When Tl2YScTe4 [P2/m] is calculated with r2SCAN+rVV10 shifted to the HSE06 gap, the n(0) is 3.10, the ion-clamped dielectric constant is 9.61, the index of refraction n for 589 nm light is 3.77, the static electronic birefringence is 0.104, the 589 nm birefringence is 0.087 and the photon energy hν at the 1 per micron onset of direct absorption is 1.85 eV.

When YBi2InO6 [P2_1/c] is calculated with r2SCAN shifted to the HSE06 gap, the n(0) is 2.27, the ion-clamped dielectric constant is 5.15, the index of refraction n for 589 nm light is 2.35, the static electronic birefringence is 0.055, the 589 nm birefringence is 0.059 and the Vd is 21.

When C15H11NS [Cmc2_1] is calculated with r2SCAN+rVV10 shifted to the HSE06 gap, the n(0) is 1.90, the ion-clamped dielectric constant is 3.62, the index of refraction n for 589 nm light is 1.98, the static electronic birefringence is 0.370, the 589 nm birefringence is 0.439 and the Vd is 16.

When C2H6CdCl2N10 [P2_1/c] is calculated with r2SCAN+rVV10 shifted to the HSE06 gap, the n(0) is 1.74, the ion-clamped dielectric constant is 3.02, the index of refraction n for 589 nm light is 1.76, the static electronic birefringence is 0.252, the 589 nm birefringence is 0.265 and the Vd is 40.

We ran r2SCAN shifted to the HSE06 gap+SOC on Y2Ag3BiSe6 [C2/m] and found that its n(0) is 3.31, its ion-clamped dielectric constant is 11.0, its index of refraction n for 589 nm light is 4.30, its static electronic birefringence is 0.198, its 589 nm birefringence is 0.308 and its photon energy hν at the 1 per micron onset of direct absorption is 1.65 eV.

We ran r2SCAN shifted to the HSE06 gap on TlOF [Pnma] and found that its n(0) is 2.16, its ion-clamped dielectric constant is 4.68, its index of refraction n for 589 nm light is 2.42, its static electronic birefringence is 0.186, its 589 nm birefringence is 0.104 and its photon energy hν at the 1 per micron onset of direct absorption is 2.16 eV.

We ran r2SCAN shifted to the HSE06 gap on Ba3SiO3(PO4)(OH) [C2] and found that its n(0) is 1.74, its ion-clamped dielectric constant is 3.03, its index of refraction n for 589 nm light is 1.76, its static electronic birefringence is 0.027, its 589 nm birefringence is 0.029 and its Vd is 63.

We ran r2SCAN shifted to the HSE06 gap on RbSrIrH6 [F-43m] and found that its n(0) is 1.86, its ion-clamped dielectric constant is 3.46, its index of refraction n for 589 nm light is 1.90, its Vd is 31, its photon energy hν at the 1 per micron onset of direct absorption is 4.59 eV and its calculated onset–gap separation (E_onset − E_gap) is 0.14 eV.

We ran r2SCAN shifted to the HSE06 gap+SOC on AcPaSi2O8 [I-4m2] and found that its n(0) is 1.90, its ion-clamped dielectric constant is 3.59, its index of refraction n for 589 nm light is 1.94, its static electronic birefringence is 0.084, its 589 nm birefringence is 0.088 and its Vd is 26.

We ran r2SCAN+U+rVV10 shifted to the HSE06 gap on CoF2·2H2O [P-1] and found that its n(0) is 1.51, its ion-clamped dielectric constant is 2.29, its index of refraction n for 589 nm light is 1.52, its static electronic birefringence is 0.058, its 589 nm birefringence is 0.058 and its Vd is 76.

When CuP4O11 [P-1] is calculated with r2SCAN shifted to the HSE06 gap, the n(0) is 1.56, the ion-clamped dielectric constant is 2.44, the index of refraction n for 589 nm light is 1.57, the static electronic birefringence is 0.031, the 589 nm birefringence is 0.035 and the Vd is 82.

When Na5MoO5 [C2/m] is calculated with r2SCAN+U shifted to the HSE06 gap, the n(0) is 1.94, the ion-clamped dielectric constant is 3.75, the index of refraction n for 589 nm light is 2.06, the static electronic birefringence is 0.092, the 589 nm birefringence is 0.175 and the photon energy hν at the 1 per micron onset of direct absorption is 2.10 eV.

We ran r2SCAN+rVV10 shifted to the HSE06 gap on LaNdH2I4 [P-6m2] and found that its n(0) is 2.25, its ion-clamped dielectric constant is 5.04, its index of refraction n for 589 nm light is 2.34, its static electronic birefringence is 0.017, its 589 nm birefringence is 0.026 and its Vd is 18.

We ran r2SCAN+rVV10 shifted to the HSE06 gap on SrCa2Se3 [Immm] and found that its n(0) is 2.22, its ion-clamped dielectric constant is 4.93, its index of refraction n for 589 nm light is 2.33, its static electronic birefringence is 0.002, its 589 nm birefringence is 0.003 and its Vd is 16.

We ran r2SCAN shifted to the HSE06 gap on KAm(NH2)4 [C2/c] and found that its n(0) is 1.69, its ion-clamped dielectric constant is 2.87, its index of refraction n for 589 nm light is 1.76, its static electronic birefringence is 0.111, its 589 nm birefringence is 0.197 and its Vd is 7.0.

We ran r2SCAN+rVV10 shifted to the HSE06 gap on Pd(O2)Cl2 [P-1] and found that its n(0) is 1.89, its ion-clamped dielectric constant is 3.56, its index of refraction n for 589 nm light is 1.95, its static electronic birefringence is 0.328, its 589 nm birefringence is 0.380 and its Vd is 17.

When LiTaOsSi [F-43m] is calculated with r2SCAN shifted to the HSE06 gap, the n(0) is 4.15, the ion-clamped dielectric constant is 17.2, the index of refraction n for 589 nm light is 5.29, the photon energy hν at the 1 per micron onset of direct absorption is 2.32 eV, the calculated onset–gap separation (E_onset − E_gap) is 1.27 eV and the photon energy hν at the 10 per micron onset of direct absorption is 2.33 eV.

When KAg2GeF8 [P-1] is calculated with r2SCAN shifted to the HSE06 gap, the n(0) is 1.88, the ion-clamped dielectric constant is 3.53, the static electronic birefringence is 0.860, the 589 nm birefringence is 0.907, the photon energy hν at the 1 per micron onset of direct absorption is 1.39 eV and the calculated onset–gap separation (E_onset − E_gap) is 0.00 eV.

When Na2MnCl4 [Pbam] is calculated with r2SCAN+U shifted to the HSE06 gap, the n(0) is 1.68, the ion-clamped dielectric constant is 2.83, the index of refraction n for 589 nm light is 1.71, the static electronic birefringence is 0.009, the 589 nm birefringence is 0.010 and the Vd is 44.

We ran r2SCAN+rVV10 shifted to the HSE06 gap on Se2Cl2 [P21/c] and found that its n(0) is 2.16, its ion-clamped dielectric constant is 4.65, its index of refraction n for 589 nm light is 2.29, its static electronic birefringence is 0.390, its 589 nm birefringence is 0.494 and its Vd is 10.

We ran r2SCAN shifted to the HSE06 gap on Cs2AgCuF6 [I4/mmm] and found that its n(0) is 2.23, its ion-clamped dielectric constant is 4.98, its index of refraction n for 589 nm light is 4.81, its photon energy hν at the 1 per micron onset of direct absorption is 2.00 eV, its calculated onset–gap separation (E_onset − E_gap) is 0.33 eV and its photon energy hν at the 10 per micron onset of direct absorption is 2.07 eV.

When LaWN3 [Pmc2_1] is calculated with r2SCAN shifted to the HSE06 gap, the n(0) is 3.21, the ion-clamped dielectric constant is 10.3, the index of refraction n for 589 nm light is 3.68, the static electronic birefringence is 0.382, the 589 nm birefringence is 0.747 and the photon energy hν at the 1 per micron onset of direct absorption is 1.98 eV.

We ran r2SCAN+rVV10 shifted to the HSE06 gap on TlNpSn2Cl8 [P-1] and found that its n(0) is 1.92, its ion-clamped dielectric constant is 3.71, its index of refraction n for 589 nm light is 1.98, its static electronic birefringence is 0.073, its 589 nm birefringence is 0.080 and its Vd is 24.

We ran r2SCAN+rVV10 shifted to the HSE06 gap on Sr2Ca2Bi2O [I4/mmm] and found that its n(0) is 2.87, its ion-clamped dielectric constant is 8.21, its index of refraction n for 589 nm light is 3.40, its static electronic birefringence is 0.104, its 589 nm birefringence is 0.091 and its photon energy hν at the 1 per micron onset of direct absorption is 1.47 eV.